Task: estimate the HSE06 hybrid DFT result for F on Se's site in CdZn4Se5 (space group I-4m2) (site 2c at 0 0.5 0.25) (remark: further charges may be stable).
Answer: transition level above valence band (+1/-1) 2.07 eV and transition level below conduction band (+1/-1) 0.04 eV

Task: estimate the DD-RSH-CAM result for Al(Si) in silicon(IV) selenide (SiSe2) (space group P21/c) (Wyckoff position 4e at (0.36, 0.2, 0.36)) (remark: further charges may be stable).
Answer: transition level above valence band (0/-1) 0.99 eV and transition level below conduction band (0/-1) 2.87 eV

Task: estimate the HSE06 hybrid DFT result for Al(Zn) in GeP4SiZn2 (space group I-4) (Wyckoff position 2a (0, 0, 0)).
Answer: transition level above valence band (+1/0) 1.83 eV and transition level below conduction band (+1/0) 0.05 eV

Q: What does r²SCAN with HSE06 band edges give for Va(O) in BiCuO8W2 (space group P-1) (Wyckoff site 2i, x = 0.5, y = 0.73, z = 0.92)?
A: The transition level above valence band (+2/+1) is 1.10 eV, the transition level below conduction band (+2/+1) is 1.25 eV, the transition level above valence band (+1/0) is 1.17 eV, the transition level below conduction band (+1/0) is 1.18 eV, the transition level above valence band (0/-1) is 1.46 eV and the transition level below conduction band (0/-1) is 0.90 eV.

Q: What does DD-RSH-CAM give for Se vacancy in Sc2Se3 (space group C2/m) (site 4i at 0.26 0 0.75) (remark: further charges may be stable)?
A: The transition level above valence band (+2/+1) is 1.60 eV, the transition level below conduction band (+2/+1) is 0.05 eV, the transition level above valence band (+1/0) is 1.63 eV and the transition level below conduction band (+1/0) is 0.01 eV.

Q: What does DD-RSH-CAM give for H(i) in α-yttrium sulfide fluoride (space group P4/nmm)?
A: The transition level above valence band (+1/0) is 2.75 eV and the transition level below conduction band (+1/0) is 0.02 eV.

Q: What does r²SCAN with HSE06 band edges give for Hf(Ti) in ordered Hf0.5Ti0.5O2 (space group I41/a)?
A: The transition level above valence band (+2/0) is 0.53 eV and the transition level below conduction band (+2/0) is 4.44 eV.

Q: What does HSE06 hybrid DFT give for the C(O)–Ta(Hf) complex in baddeleyite-type hafnium dioxide?
A: The transition level above valence band (-1/-2) is 5.52 eV and the transition level below conduction band (-1/-2) is 0.16 eV.

Q: What does r²SCAN with HSE06 band edges give for H(i) in BaP2Si2 (space group P42mc)?
A: The transition level above valence band (+1/-1) is 0.86 eV and the transition level below conduction band (+1/-1) is 0.48 eV.

Task: estimate the HSE06 hybrid DFT result for Ba(Cs) in cubic potassium cesium antimonide (remark: further charges may be stable).
Answer: transition level above valence band (+1/0) 1.76 eV and transition level below conduction band (+1/0) 0.01 eV

Q: What does HSE06 hybrid DFT give for F on O's site in Ca3Al2O6 (space group I4/mmm) (site 8g at 0 0.5 0.08)?
A: The transition level above valence band (+1/0) is 3.65 eV, the transition level below conduction band (+1/0) is 0.56 eV, the transition level above valence band (0/-1) is 3.96 eV and the transition level below conduction band (0/-1) is 0.24 eV.

Task: estimate the HSE06 hybrid DFT result for La(Rb) in rubidium lanthanum tungstate (RbLaW2O8) (space group C2/m).
Answer: transition level above valence band (+2/+1) 3.97 eV, transition level below conduction band (+2/+1) 1.23 eV, transition level above valence band (+1/-1) 4.25 eV and transition level below conduction band (+1/-1) 0.95 eV

Q: What does r²SCAN+rVV10 with HSE06 band edges give for Ba on Sr's site in BaSr2As2 (space group P-3m1)?
A: The transition level above valence band (+1/0) is 0.11 eV and the transition level below conduction band (+1/0) is 1.91 eV.

Q: What does r2SCAN meta-GGA give for interstitial Pt in amorphous InGaZnO4 (mean over sites) (remark: the same calculation in HSE06 failed its lab check; a learned potential made the glass)?
A: The transition level above valence band (+3/+2) is 0.02 eV, the transition level above valence band (+2/+1) is 1.64 eV, the transition level above valence band (+1/0) is 1.24 eV and the transition level above valence band (+2/0) is 1.44 eV.

Q: What does HSE06 hybrid DFT give for W(Nb) in Nb–O glass (28.6 at.% Nb and 71.4 at.% O) (average over sites) (remark: this method failed its lab check; a learned potential made the glass)?
A: The transition level above valence band (+1/0) is 3.88 eV and the transition level below conduction band (+1/0) is 0.43 eV.

Task: estimate the r²SCAN+rVV10 with HSE06 band edges result for Se(i) in ordered Cd0.5Zn0.5Se (space group Cm).
Answer: transition level above valence band (+1/0) 0.31 eV and transition level below conduction band (+1/0) 1.54 eV

Q: What does PBE0 give for the H(i)–H(i) complex in alpha-quartz silicon dioxide (remark: the host may rearrange around H_i–H_i(-2))?
A: The transition level above valence band (0/-2) is 7.69 eV.

Q: What does DD-RSH-CAM give for Sb(W) in O6Sb2W (space group P-1) (Wyckoff site 2i, x = 0.27, y = 0.77, z = -0.0) (remark: further charges may be stable)?
A: The transition level above valence band (0/-1) is 0.78 eV and the transition level below conduction band (0/-1) is 2.19 eV.

Task: estimate the HSE06 hybrid DFT result for Zn(Si) in SiN glass (atomic ratio Si:N = 42.9:57.1) (average over sites) (remark: this method failed its lab check in oxides; a learned potential made the glass).
Answer: transition level above valence band (-1/-2) 1.06 eV and transition level below conduction band (-1/-2) 3.15 eV

Q: What does r²SCAN with HSE06 band edges give for Ta(Li) in Li5O5Ta (space group C2/m) (Wyckoff site 4i, x = 0.29, y = 0, z = 0.15) (remark: further charges may be stable)?
A: The transition level above valence band (0/-1) is 4.75 eV and the transition level below conduction band (0/-1) is 0.62 eV.

Q: What does r²SCAN with HSE06 band edges give for N(O) in inverse spinel magnesium orthostannate (space group Imma) (Wyckoff site 8i, x = 0.23, y = 0.25, z = 0.0)?
A: The transition level above valence band (+1/0) is 0.93 eV, the transition level below conduction band (+1/0) is 3.55 eV, the transition level above valence band (0/-1) is 2.47 eV and the transition level below conduction band (0/-1) is 2.00 eV.

Task: estimate the r2SCAN meta-GGA result for the Ge(La)–Ge(La) complex in hexagonal lanthanum(III) oxide (remark: the host may rearrange around Ge_La–Ge_La(+3)).
Answer: transition level above valence band (+3/+2) 0.02 eV

Q: What does r²SCAN with HSE06 band edges give for Ag(i) in wurtzite gallium(III) nitride (remark: further charges may be stable)?
A: The transition level above valence band (+1/0) is 3.17 eV and the transition level below conduction band (+1/0) is 0.03 eV.

Task: estimate the HSE06 hybrid DFT result for Ga on Ge's site in kyanite-type Al2GeO5 (space group P-1) (site 2i at 0.21 0.7 0.07) (remark: further charges may be stable).
Answer: transition level above valence band (0/-1) 1.08 eV and transition level below conduction band (0/-1) 4.96 eV